BaSrTe2 (space group R-3m) by r²SCAN+rVV10 => vibrational entropy (50 K) 36.0 J/(mol K), vibrational entropy (100 K) 87.6 J/(mol K), vibrational entropy (200 K) 151.2 J/(mol K), vibrational entropy (298 K) 190.0 J/(mol K), vibrational entropy (600 K) 259.2 J/(mol K), vibrational entropy (1000 K) 310.0 J/(mol K)
ZnRhF6 (space group R-3) by DFT-r2SCAN => vibrational entropy (50 K) 15.2 J/(mol K), vibrational entropy (100 K) 52.8 J/(mol K), vibrational entropy (200 K) 130.4 J/(mol K), vibrational entropy (298 K) 192.0 J/(mol K), vibrational entropy (600 K) 318.4 J/(mol K), vibrational entropy (1000 K) 416.8 J/(mol K)